Computed values

MnSnSe3 (P21/m), 119Sn Mössbauer spectrum by r2SCAN+rVV10 -> isomer shift against CaSnO3 or SnO2 (Sn) 2.09 mm/s, quadrupole splitting (Sn) 0.33 mm/s, field gradient Vzz (Sn) -3.58 ×10²¹ V/m², field gradient's asymmetry (Sn) 0.89
Al$_{4}$SnSe$_{7}$ (No. 7), 119Sn Mössbauer spectrum by r2SCAN+rVV10 -> isomer shift against CaSnO3 or SnO2 (Sn) 3.50 mm/s, quadrupole splitting (Sn) 1.11 mm/s, field gradient Vzz (Sn) -12.9 ×10²¹ V/m², field gradient's asymmetry (Sn) 0.49